First-principles data

Formula  Symmetry  System  Method  Remark  Result
tetragonal AgPd$_{2}$Y$_{3}$  No. 123  -  DFT (r2SCAN)  -  plasma energy ħω_p 5.27 eV; √⟨v_F²⟩ 6.17 ×10⁵ m/s; ρλ 11.3 ×10⁻¹⁶ Ω m²; ħω_p,min 4.59 eV; largest intraband plasma frequency 5.58 eV; ρλ along the most favorable axis 10.3 ×10⁻¹⁶ Ω m²
CHf$_{2}$In MAX phase  -  external pressure of 12 GPa  DFT-PBEsol  -  D(E) averaged from about 0.2 eV below to about 0.2 eV above E$_{F}$ 0.241 states/eV per atom
Li on top of Cd$_{2}$SeTe(110)  -  -  DFT (r2SCAN)  -  interfacial energy σ -3.94 J/m2
tetragonal CrMo$_{2}$Si  No. 131  -  DFT (r2SCAN)  -  Mo 4d partial density of states at the Fermi level per eV per Mo atom 0.51; Cr 3d partial density of states at the Fermi level per eV per Cr atom 0.61; Si 3p partial density of states at the Fermi level per eV per Si atom 0.13
monoclinic AuO$_{8}$RbSe$_{2}$  No. 12  for T = 300 K  DFT (r2SCAN)  -  lattice thermal conductivity κ$_{L}$ of an individual 100 nm crystallite along the a axis 0.57 W/(m K); intragranular κ$_{lat}$ along the c axis (grain size 100 nm) 0.37 W/(m K)
triclinic ordered Hg$_{0.5}$Zn$_{0.5}$C$_{2}$N$_{2}$Se$_{2}$  No. 1  neutral Se interstitial (Se$_\text{i}$), 28-atom cell, chemical potentials of the pure elements  DFT (LDA)  doubtful: it includes the strain energy of another functional's geometry  E$_{f}$ 0.59 eV
Heusler GeMnPd$_{2}$  -  (110) face, GeMnPd2 termination above GeMnPd2  DFT (r2SCAN)  -  Mn magnetic moment (topmost sites, within atomic spheres) 4.34 μB
orthorhombic AuPtY$_{2}$  No. 38  -  DFT (r2SCAN)  -  Y–Pt nearest-neighbor distance 2.91 Å; Pt–Au nearest-neighbor distance 2.94 Å; Y–Au nearest-neighbor distance 2.94 Å
tetragonal ordered Mg$_{0.4}$Cd$_{0.2}$Zn$_{0.4}$S  No. 119  -  DFT (r2SCAN)  -  κ$_{L}$ along the highest-κ direction at 300 K (r2SCAN, BTE) 10.74 W/(m K)
rocksalt MgO  -  diffusion of interstitial Zr, net charge +4  DFT (r2SCAN)  1 of the search's elastic bands or relaxations gave no result, which could hide a lower path; r2SCAN's barrier changed by -0.43 eV from the smaller supercell to the larger, so it may not be converged in the cell's size  3D migration energy barrier E$_{m}$ 3.97 eV
tetragonal CoLaSb$_{2}$  No. 129  (100) face, film thickness 8.7 Å  DFT (r2SCAN)  -  theoretical E$_{g}$ 0.00 eV
Al5P2Sb3  R3m  (11-20) surface, 4.2 Å film  HSE03  doubtful: it includes the strain energy of another functional's geometry  surface energy 0.50 J/m2